Calculated properties

GGA-PBEsol run on Mg26O25 in Pmmm finished: total magnetic moment = 0.00 μB per formula unit
r²SCAN run on YHf2Co2 in I4/mmm finished: total magnetic moment = 0.00 μB per formula unit
r2SCAN+U+rVV10 run on CrH2P3O10·2H2O in P2/c finished: total magnetic moment = 3.00 μB per formula unit
r²SCAN run on UCu4Al8 in I4/mmm (remark: doubtful: the cell isn't fully relaxed; other calculations of this phase find no net moment) finished: total magnetic moment = 3.09 μB per formula unit
GGA-PBE run on CeIr3 in P63/mmc finished: total magnetic moment = 0.00 μB per formula unit
r²SCAN run on Rb3NaPd2H4 in P2_1/m finished: total magnetic moment = 0.00 μB per formula unit
r²SCAN run on NiSbAs in Pmn2_1 finished: total magnetic moment = 0.00 μB per formula unit
r²SCAN run on Nb2IrB3 in P-3m1 finished: total magnetic moment = 0.00 μB per formula unit
r2SCAN+U run on Cs3NpBr6 in P21/c finished: total magnetic moment = 4.0 μB per formula unit
HISS run on NiPt in C2/m finished: total magnetic moment = 1.47 μB per formula unit
GGA-PBEsol run on Ni7Au in Fm-3m finished: total magnetic moment = 3.96 μB per formula unit
r²SCAN run on MnPd6In5 in Cmmm finished: total magnetic moment = 4.41 μB per formula unit